Al15Ga4AuLa5 (I4mm) | r2SCAN meta-GGA (remark: metallic, and in good metals electrons carry most of the heat) | bulk over shear modulus 2.22 | longitudinal sound speed 5.00 km/s | transverse sound speed 2.65 km/s | mean sound speed 2.96 km/s | Debye temperature 321 K | minimum lattice thermal conductivity 0.76 W/(m K)
V4AgS8 (Pm) | r²SCAN+rVV10 (remark: metallic, and in good metals electrons carry most of the heat) | bulk over shear modulus 1.82 | longitudinal sound speed 4.83 km/s | transverse sound speed 2.72 km/s | mean sound speed 3.02 km/s | Debye temperature 345 K | minimum lattice thermal conductivity 0.84 W/(m K)
RhCo2Ti (P4/mmm) | r2SCAN meta-GGA (remark: metallic, and in good metals electrons carry most of the heat) | bulk over shear modulus 2.57 | longitudinal sound speed 5.83 km/s | transverse sound speed 2.95 km/s | mean sound speed 3.31 km/s | Debye temperature 422 K | minimum lattice thermal conductivity 1.2 W/(m K)
RbSbS2 (P-1) | r²SCAN+rVV10 | bulk over shear modulus 1.80 | longitudinal sound speed 3.12 km/s | transverse sound speed 1.77 km/s | mean sound speed 1.96 km/s | Debye temperature 190 K | minimum lattice thermal conductivity 0.39 W/(m K)
HfBa6O8 (Fm-3m) | r2SCAN meta-GGA | bulk over shear modulus 1.93 | longitudinal sound speed 4.75 km/s | transverse sound speed 2.63 km/s | mean sound speed 2.93 km/s | Debye temperature 318 K | minimum lattice thermal conductivity 0.74 W/(m K)
Ga2CuNi2 (P4/mbm) | r2SCAN meta-GGA (remark: metallic, and in good metals electrons carry most of the heat) | bulk over shear modulus 3.31 | longitudinal sound speed 5.10 km/s | transverse sound speed 2.37 km/s | mean sound speed 2.67 km/s | Debye temperature 343 K | minimum lattice thermal conductivity 1.0 W/(m K)
Ag3YS3 (R-3) | r2SCAN meta-GGA | bulk over shear modulus 7.12 | longitudinal sound speed 3.90 km/s | transverse sound speed 1.34 km/s | mean sound speed 1.52 km/s | Debye temperature 163 K | minimum lattice thermal conductivity 0.47 W/(m K)
C22H28K2O14 (P-1) | r²SCAN+rVV10 | bulk over shear modulus 2.48 | longitudinal sound speed 4.60 km/s | transverse sound speed 2.35 km/s | mean sound speed 2.64 km/s | Debye temperature 372 K | minimum lattice thermal conductivity 1.2 W/(m K)
CrMnSi2 (P21) | r2SCAN meta-GGA (remark: metallic, and in good metals electrons carry most of the heat) | bulk over shear modulus 1.52 | longitudinal sound speed 8.07 km/s | transverse sound speed 4.78 km/s | mean sound speed 5.29 km/s | Debye temperature 690 K | minimum lattice thermal conductivity 1.9 W/(m K)
GdRu3B2 (P6/mmm) | r2SCAN meta-GGA (remark: metallic, and in good metals electrons carry most of the heat) | bulk over shear modulus 2.30 | longitudinal sound speed 5.98 km/s | transverse sound speed 3.14 km/s | mean sound speed 3.51 km/s | Debye temperature 443 K | minimum lattice thermal conductivity 1.2 W/(m K)
SnZnNbTi (Pmmm) | r2SCAN meta-GGA (remark: metallic, and in good metals electrons carry most of the heat) | bulk over shear modulus 2.01 | longitudinal sound speed 5.35 km/s | transverse sound speed 2.93 km/s | mean sound speed 3.26 km/s | Debye temperature 376 K | minimum lattice thermal conductivity 0.93 W/(m K)
Bi4Au4Ca (I4/m) | r²SCAN+rVV10 (remark: metallic, and in good metals electrons carry most of the heat) | bulk over shear modulus 5.85 | longitudinal sound speed 2.40 km/s | transverse sound speed 0.90 km/s | mean sound speed 1.02 km/s | Debye temperature 102 K | minimum lattice thermal conductivity 0.26 W/(m K)